DFT results

Formula, Symmetry, Theory, me* (∥ ab) [m₀], me* along c [m₀]
trigonal LuAgP2S6, "P-31c, no. 163", r2SCAN+rVV10, 1.1, 14